FeRhSr2Si2 [P-4m2, tetragonal] | DFT-r2SCAN (remark: doubtful: it includes the strain energy of another functional's geometry) | formation energy from the elements -0.49 eV atom⁻¹